DFT results

Crystal; Symmetry; Functional; Result
Ta6W5Mo; Immm; EAM (force field); "unit cell volume 402.4 Å³; number of formula units Z 2"
hexagonal sodium antimonide; #194; DFT (PBEsol); unit cell volume (8 atoms) 231.4 Å³
HfAuAl; P63/mmc; DFT (PBEsol); unit cell volume (6 atoms) 105.7 Å³
Si2SSe3; #8; r2SCAN+D3(BJ); "unit cell volume 326.5 Å³; number of atoms in the cell 12"
Al2RhLi; #225; r2SCAN+rVV10; unit cell volume (16 atoms) 214.1 Å³
Al5AgSe8; #111; WC; unit cell volume (Z = 1) 340.4 Å³
InAlSn3N4; P3m1; r2SCAN+rVV10; "unit cell volume 1413 Å³; number of formula units Z 8; volume per atom 19.63 Å³"
zinc-blende SiGe; -; DFT (PBE); "unit cell volume 176.1 Å³; number of formula units Z 4; volume per atom 22.01 Å³"
Na2InNbO2; P-6m2; DFT (r2SCAN); "unit cell volume 89.88 Å³; number of formula units Z 1"
Y2Sc2InN5; C2/m; DFT (PBEsol); "unit cell volume 254.3 Å³; number of formula units Z 2"
Rh3Pd; #221; r2SCAN+rVV10; unit cell volume (Z = 1) 55.78 Å³
CoSi2 (cobalt disilicide); #123; DFT (PBEsol); "unit cell volume 36.94 Å³; number of formula units Z 1"
PbNi2EuDy; #136; PBE+U; unit cell volume (Z = 4) 434.8 Å³
ZrTiFe2Sb2; P-4m2; r2SCAN+rVV10; unit cell volume (6 atoms) 112.1 Å³
WMo3; #223; PET-MAD-S 1.6 (machine-learned potential); "unit cell volume (8 atoms) 127.3 Å³; volume per atom 15.91 Å³"
monoclinic tricobalt tetraselenide; -; SevenNet-0 (machine-learned potential); "unit cell volume 228.0 Å³; number of atoms in the cell 14"
Ag2MgTe2; #164; DFT (PBEsol); "unit cell volume 121.5 Å³; number of formula units Z 1"
ilmenite LN; -; DFT (PBEsol); "unit cell volume (hexagonal axes) 331.4 Å³; number of atoms in the cell 30; volume per atom 11.05 Å³"
Al2GaZn; #123; r2SCAN+rVV10; "unit cell volume 62.80 Å³; number of formula units Z 1"
Li6PO5F; #216; DFT (r2SCAN); "unit cell volume 531.6 Å³; number of formula units Z 4"
MoSr3O6; #12; DFT (PBEsol); "unit cell volume 292.7 Å³; number of atoms in the cell 20"
Al4CuYGe2; #166; hybrid DFT (HSE06); unit cell volume (hexagonal axes, Z = 3) 451.9 Å³
Ga2Cu3Ag; #156; DFT (r2SCAN); "unit cell volume 83.59 Å³; number of atoms in the cell 6; volume per atom 13.93 Å³"
Sn2InLu; #129; PET-OMat-S (machine-learned potential); "unit cell volume 202.1 Å³; number of atoms in the cell 8; volume per atom 25.26 Å³"